| Compound | Space group | Functional | Result |
|---|---|---|---|
| C5H10Cl2O2 | Cc, monoclinic | r2SCAN+rVV10 | formation energy -0.41 eV atom⁻¹ |
| Zr2SeS | Pc | r²SCAN | volume per atom 19.0 Å3/atom |